Computed values

Q: What does r2SCAN+U shifted to the HSE06 gap give for K2U3WO12 in No. 2?
A: The n(589 nm) at 31° from c is 1.99, the n(589 nm) at 59° from c is 2.01 and the principal refractive index at 589 nm (54° from b) is 2.01.

Task: estimate the r2SCAN shifted to the HSE06 gap result for Na3Cu2IrO6 in No. 12.
Answer: real part of the refractive index for E ∥ a at 589 nm 0.53, real part of the refractive index for E ∥ b at 589 nm 0.58 and RI (λ = 589 nm, ⊥ ab plane) 2.04

Q: What does r2SCAN+U shifted to the HSE06 gap give for Sr2CrRuO6 in No. 12?
A: The real part of the refractive index for E ∥ b at 589 nm is 3.07, the n(589 nm) nearly ⊥ ab is 3.08 and the refractive index at 589 nm in a direction 6° from the a axis is 3.09.

Task: estimate the r2SCAN shifted to the HSE06 gap result for Ra2ZnN2 in No. 139.
Answer: ordinary refractive index at 589 nm 2.63 and refractive index along the c axis at 589 nm 2.97

Task: estimate the r2SCAN shifted to the HSE06 gap result for KZn4AsP2 in No. 166.
Answer: ordinary refractive index at 589 nm 3.98 and refractive index along the c axis at 589 nm 3.47

Q: What does r2SCAN+rVV10 shifted to the HSE06 gap give for NaBi2Cl7 in No. 2?
A: The refractive index at 589 nm in a direction 23° from the a axis is 2.10, the n(589 nm) at 29° from c is 2.12 and the principal refractive index at 589 nm (3° from b) is 2.12.

Q: What does r2SCAN+rVV10 shifted to the HSE06 gap give for Rb3Pr2PmS6 in C2/m?
A: The RI (λ = 589 nm, ⊥ ab plane) is 2.18, the real part of the refractive index for E ∥ a at 589 nm is 2.31 and the real part of the refractive index for E ∥ b at 589 nm is 2.31.

Task: estimate the r2SCAN+rVV10 shifted to the HSE06 gap result for BaAu2SnSe4 in I222.
Answer: real part of the refractive index for E ∥ a at 589 nm 3.37, real part of the refractive index for E ∥ b at 589 nm 3.41 and refractive index along the c axis at 589 nm 2.95

Task: estimate the r2SCAN+U shifted to the HSE06 gap result for PaNbVO6 in P-31c.
Answer: ordinary refractive index at 589 nm 3.12 and refractive index along the c axis at 589 nm 3.20

Task: estimate the r2SCAN+rVV10 shifted to the HSE06 gap result for Tl4Ta2S11 in P-1.
Answer: n(589 nm) at 39° from c 3.01, principal refractive index at 589 nm (42° from b) 3.08 and refractive index at 589 nm in a direction 28° from the a axis 3.10

Task: estimate the r2SCAN shifted to the HSE06 gap result for Ca3SiO4Cl2 in P21/c.
Answer: real part of the refractive index for E ∥ b at 589 nm 1.69, real part of the refractive index for E ∥ a at 589 nm 1.71 and RI (λ = 589 nm, ⊥ ab plane) 1.71

Task: estimate the r2SCAN+U shifted to the HSE06 gap result for AlVW2O8 in No. 13.
Answer: index of refraction at 589 nm approximately perpendicular to the bc-plane 2.57, real part of the refractive index for E ∥ b at 589 nm 2.45 and n(589 nm) at 9° from c 2.79

Q: What does r2SCAN+rVV10 shifted to the HSE06 gap give for Rb3NpSb3Se8 in No. 166?
A: The ordinary refractive index at 589 nm is 3.54 and the refractive index along the c axis at 589 nm is 2.88.

Q: What does r2SCAN+rVV10 shifted to the HSE06 gap give for C11H16Cl3N5Pd in P-1?
A: The principal refractive index at 589 nm (32° from b) is 1.62, the refractive index at 589 nm in a direction 17° from the a axis is 1.87 and the n(589 nm) at 52° from c is 1.95.

Q: What does r2SCAN shifted to the HSE06 gap give for Bi4V2O11 in No. 14?
A: The n(589 nm) at 8° from c is 2.41, the real part of the refractive index for E ∥ b at 589 nm is 2.44 and the index of refraction at 589 nm approximately perpendicular to the bc-plane is 2.45.
In experiments on Bi2VO5.5 (alloy), the refractive index is 2.4 (film, at 532 nm).

Q: What does r2SCAN shifted to the HSE06 gap give for K2SrBe2Cl8 in No. 166?
A: The ordinary refractive index at 589 nm is 1.68 and the refractive index along the c axis at 589 nm is 1.69.

Q: What does r2SCAN shifted to the HSE06 gap give for γ-TeO2?
A: The real part of the refractive index for E ∥ a at 589 nm is 2.16, the real part of the refractive index for E ∥ b at 589 nm is 2.15 and the refractive index along the c axis at 589 nm is 2.23.
Experiment gives TeO2 (P41212) a refractive index of 2.26 (in the basal plane) and a refractive index of 2.41 (along c).

Task: estimate the r2SCAN+U shifted to the HSE06 gap result for LaBiZnFeO6 in No. 7.
Answer: real part of the refractive index for E ∥ b at 589 nm 2.58, refractive index at 589 nm in a direction 5° from the a axis 2.77 and n(589 nm) nearly ⊥ ab 3.30

Q: What does r2SCAN+rVV10 shifted to the HSE06 gap give for C18H14BrN3O2 in P-1?
A: The refractive index at 589 nm in a direction 23° from the a axis is 1.71, the n(589 nm) at 35° from c is 2.02 and the principal refractive index at 589 nm (35° from b) is 2.84.

Task: estimate the r2SCAN shifted to the HSE06 gap result for K3VO2(SO4)2 in P21.
Answer: real part of the refractive index for E ∥ b at 589 nm 1.60, n(589 nm) at 10° from c 1.60 and index of refraction at 589 nm approximately perpendicular to the bc-plane 1.68

Task: estimate the r2SCAN shifted to the HSE06 gap+SOC result for Li2PbGeSe4 in No. 121.
Answer: ordinary refractive index at 589 nm 3.46 and refractive index along the c axis at 589 nm 3.53

Task: estimate the r2SCAN+rVV10 shifted to the HSE06 gap result for C5H13KN2O9P2 in No. 2.
Answer: principal refractive index at 589 nm (18° from b) 1.56, refractive index at 589 nm in a direction 46° from the a axis 1.64 and n(589 nm) at 34° from c 1.66

Task: estimate the r2SCAN+rVV10 shifted to the HSE06 gap result for Cs3Ce2PuTe6 in No. 12.
Answer: RI (λ = 589 nm, ⊥ ab plane) 2.25, real part of the refractive index for E ∥ b at 589 nm 2.41 and refractive index at 589 nm in a direction 3° from the a axis 2.43

Task: estimate the r2SCAN shifted to the HSE06 gap result for Cs2PdIrO4 in No. 38.
Answer: real part of the refractive index for E ∥ a at 589 nm 2.71, real part of the refractive index for E ∥ b at 589 nm 1.72 and refractive index along the c axis at 589 nm 1.99